MEAM (force field) gives vanadium metal (V) (No. 229) (+0.5% strain applied along the [001] axis) an energy relative to the unstrained cell of 0.163 meV/atom and a uniaxial stress, positive in tension of 0.744 GPa.

SevenNet-0 (machine-learned potential) predicts that BaAg2Se2 (barium silver selenide) (No. 139) (+2% (001) biaxial strain) has a lowest optical phonon at the zone centre (negative if imaginary) of 39.17 cm⁻¹.

r²SCAN gives gallium orthotantalate (GaTaO4) (No. 109) an energy of formation of -2.6 eV/atom.

PBE0 predicts that barium sulphite (BaSO3) (No. 11) has a net moment of 0.0 μB/atom.